When Zn4SnSe5 (I4/mmm) is calculated with DFT (PBEsol) (remark: without LO-TO splitting), the highest zone-center phonon is 188 cm⁻¹.